Compound  Space group  Functional  Result
K6HgSe4  P63mc  r2SCAN+rVV10  electron effective mass m_n* (density of states) 0.32 mₑ; effective conduction band density of states (300 K) 4.5e+18 cm^-3; CB1–CB2 separation 0.96 eV; hole mass 2.1 mₑ; hole DOS effective mass 2.6 mₑ; N_V (300 K) 1.1e+20 cm^-3
C7H7NO2  P21  r2SCAN+rVV10  electron effective mass m_n* (density of states) 5.0 mₑ; effective conduction band density of states (300 K) 2.8e+20 cm^-3; CB1–CB2 separation 0.00 eV; hole mass 4.1 mₑ; hole DOS effective mass 11 mₑ; N_V (300 K) 9e+20 cm^-3
LiCo(SO4)F  P-1  r2SCAN+U  electron effective mass m_n* (density of states) 33 mₑ; effective conduction band density of states (300 K) 4.7e+21 cm^-3; energy of the next same-spin conduction band above the lowest conduction band 0.01 eV; hole mass 7.0 mₑ; hole DOS effective mass 6.5 mₑ; N_V (300 K) 4.1e+20 cm^-3
TlBaBr3 (thallium barium bromide)  #63  r2SCAN+rVV10  electron effective mass m_n* (density of states) 0.59 mₑ; effective conduction band density of states (300 K) 1.1e+19 cm^-3; CB1–CB2 separation 0.61 eV; hole mass 2.1 mₑ; hole DOS effective mass 1.8 mₑ; N_V (300 K) 6e+19 cm^-3
Ba4ZnTiTa2O12  #123  r2SCAN meta-GGA  electron effective mass m_n* (density of states) 1.7 mₑ; effective conduction band density of states (300 K) 5.4e+19 cm^-3; CB1–CB2 separation 0.72 eV; hole mass 0.84 mₑ; hole DOS effective mass 3.0 mₑ; N_V (300 K) 1.3e+20 cm^-3
C10H18N4O2  #18  r2SCAN+rVV10  electron effective mass m_n* (density of states) 10 mₑ; effective conduction band density of states (300 K) 8.5e+20 cm^-3; CB1–CB2 separation 0.00 eV; hole mass 2.7 mₑ; hole DOS effective mass 2.9 mₑ; N_V (300 K) 1.2e+20 cm^-3
RbLaZnS3 (rubidium lanthanum zinc sulfide)  #63  r2SCAN+rVV10  electron effective mass m_n* (density of states) 0.61 mₑ; effective conduction band density of states (300 K) 1.2e+19 cm^-3; CB1–CB2 separation 0.14 eV; hole mass 2.0 mₑ; hole DOS effective mass 5.6 mₑ; N_V (300 K) 3.3e+20 cm^-3
CaMnO2 (calcium manganese oxide)  #11  r2SCAN+U  electron effective mass m_n* (density of states) 0.39 mₑ; effective conduction band density of states (300 K) 6.1e+18 cm^-3; energy of the next same-spin conduction band above the lowest conduction band 0.38 eV; hole mass 2.2 mₑ; hole DOS effective mass 5.1 mₑ; N_V (300 K) 2.9e+20 cm^-3
CaCrO3 (calcium chromium oxide)  #62  r2SCAN+U  electron effective mass m_n* (density of states) 9.9 mₑ; effective conduction band density of states (300 K) 7.8e+20 cm^-3; energy of the next same-spin conduction band above the lowest conduction band 0.00 eV; hole mass 4.9 mₑ; hole DOS effective mass 12 mₑ; N_V (300 K) 9.8e+20 cm^-3
HgMn(SeCN)4  #82  r2SCAN meta-GGA  electron effective mass m_n* (density of states) 1.5 mₑ; effective conduction band density of states (300 K) 4.6e+19 cm^-3; energy of the next same-spin conduction band above the lowest conduction band 0.02 eV; hole mass 4.3 mₑ; hole DOS effective mass 5.1 mₑ; N_V (300 K) 2.9e+20 cm^-3
BaPbCu2F8  I422  r2SCAN meta-GGA  electron effective mass m_n* (density of states) 26 mₑ; effective conduction band density of states (300 K) 3.2e+21 cm^-3; energy of the next same-spin conduction band above the lowest conduction band 0.00 eV; hole mass 9.5 mₑ; hole DOS effective mass 14 mₑ; N_V (300 K) 1.3e+21 cm^-3
CsLi2SeBr  #107  r2SCAN+rVV10  electron effective mass m_n* (density of states) 0.60 mₑ; effective conduction band density of states (300 K) 1.2e+19 cm^-3; CB1–CB2 separation 0.52 eV; hole mass 3.3 mₑ; hole DOS effective mass 13 mₑ; N_V (300 K) 1.1e+21 cm^-3
TbBO3  #40  r2SCAN meta-GGA  electron effective mass m_n* (density of states) 0.54 mₑ; effective conduction band density of states (300 K) 1e+19 cm^-3; CB1–CB2 separation 0.61 eV; hole mass 1.8 mₑ; hole DOS effective mass 4.3 mₑ; N_V (300 K) 2.3e+20 cm^-3
CuAu-ordered CuAlSe2  -  r2SCAN+rVV10  electron effective mass m_n* (density of states) 0.23 mₑ; effective conduction band density of states (300 K) 2.7e+18 cm^-3; CB1–CB2 separation 0.70 eV; hole mass 0.64 mₑ; hole DOS effective mass 1.7 mₑ; N_V (300 K) 5.7e+19 cm^-3
C27H27NO4  #1  r2SCAN+rVV10  electron effective mass m_n* (density of states) 7.1 mₑ; effective conduction band density of states (300 K) 4.8e+20 cm^-3; CB1–CB2 separation 0.08 eV; hole mass 6.5 mₑ; hole DOS effective mass 8.1 mₑ; N_V (300 K) 5.8e+20 cm^-3
KNaMoF6 (potassium sodium molybdenum fluoride)  #163  r2SCAN+U  electron effective mass m_n* (density of states) 11 mₑ; effective conduction band density of states (300 K) 8.8e+20 cm^-3; energy of the next same-spin conduction band above the lowest conduction band 0.00 eV; energy offset to the CBM of the other spin channel 1.07 eV; hole DOS effective mass 25 mₑ; N_V (300 K) 3.2e+21 cm^-3